Calculated properties

r2SCAN+rVV10 predicts that La6Bi2As3Te (C2/m) has a Bader partial charge averaged over La sites of 1.61 e, a Bader partial charge averaged over Bi sites of -1.53 e, a Bader partial charge averaged over As sites of -1.75 e and a Bader partial charge averaged over Te sites of -1.33 e.
r2SCAN+U predicts that WP₄O₁₂ (#15) has a Bader partial charge averaged over W sites of 2.72 e, a Bader partial charge averaged over P sites of 3.89 e and a Bader partial charge averaged over O sites of -1.52 e.